First-principles data

| crystal | symmetry | functional | result |
|---|---|---|---|
| trigonal VMg4O5 | P-3m1 | r²SCAN | conventional cell volume (Z = 1) 94.30 Å³; volume per atom 9.430 Å³ |
| wurtzite MgS | P6_3mc | GGA-PBEsol | conventional cell volume (Z = 2) 90.02 Å³ |
| tetragonal InCsBr4 | P4/n | r2SCAN+rVV10 | conventional cell volume (Z = 2) 427.6 Å³ |
| SmZn2Al2 | I4/mmm | r²SCAN | conventional cell volume (Z = 2) 186.0 Å³; volume per atom 18.60 Å³ |
| tetragonal CoLi2H4 | I4/mmm | r²SCAN | conventional cell volume 99.40 Å³; number of atoms in the cell 14; volume per atom 7.100 Å³ |
| tetragonal Ag5CsTe3 | P4_2/mnm | GGA-PBE | conventional cell volume (Z = 4) 1030 Å³ |
| Hg3ZnTe4 | Amm2 | r²SCAN | conventional cell volume (16 atoms) 540.2 Å³; volume per atom 33.76 Å³ |
| tetragonal Au2RhSc | P4/mmm | r²SCAN | conventional cell volume (4 atoms) 66.16 Å³; volume per atom 16.54 Å³ |
| triclinic Ga6Zn5O14 | P-1 | r²SCAN | conventional cell volume (50 atoms) 511.0 Å³ |
| triclinic C8H6F3IO6S | P-1 | r2SCAN+rVV10 | conventional cell volume (Z = 2) 591.0 Å³ |
| monoclinic BiBa6B3S12 | P2_1/c | HSEsol | conventional cell volume (88 atoms) 2186 Å³; volume per atom 24.84 Å³ |
| triclinic TeSe3O | P1 | r2SCAN+rVV10 | conventional cell volume 255.6 Å³; number of atoms in the cell 10 |
| monoclinic Bi4PtNi3Ti3 | Cm | SevenNet-0 (machine-learned potential) | conventional cell volume (22 atoms) 458.6 Å³ |
| rhombohedral Sn3Si7 | R3m | MACE-MPA-0 (machine-learned potential) | conventional cell volume (hexagonal axes) 739.9 Å³; number of atoms in the cell 30; volume per atom 24.66 Å³ |
| HfWTi2Si4 | Pm | DFT-LDA | conventional cell volume (Z = 1) 116.8 Å³ |
| Ga4AlSb5 | R3m | PET-OMat-S+D3(BJ) (machine-learned potential) | conventional cell volume (hexagonal axes, 30 atoms) 866.1 Å³ |
| hexagonal CoTiSi | P-62m | SevenNet-0 (machine-learned potential) | conventional cell volume 116.9 Å³; number of formula units Z 3 |
| tetragonal SnSi3 | P-4m2 | PET-OMat-S (machine-learned potential) | conventional cell volume 95.26 Å³; number of atoms in the cell 4 |
| WMo | P4/nmm | r2SCAN+SOC | conventional cell volume 126.3 Å³; number of atoms in the cell 8; volume per atom 15.78 Å³ |
| orthorhombic Mn2CuO4 | Imma | r2SCAN+U | conventional cell volume 294.6 Å³; number of formula units Z 4 |
| tetragonal In3ScLiCs | P4/nmm | r2SCAN+rVV10 | conventional cell volume 413.8 Å³; number of atoms in the cell 12 |
| LiCdPS4 | I-4 | r²SCAN | conventional cell volume 329.8 Å³; number of formula units Z 2; volume per atom 23.56 Å³ |
| RhPtGa2 | P21 | r²SCAN | conventional cell volume (Z = 2) 115.7 Å³; volume per atom 14.46 Å³ |
| InAl5AsSb5 | P3m1 | MACE-MPA-0 (machine-learned potential) | conventional cell volume 356.1 Å³; number of atoms in the cell 12 |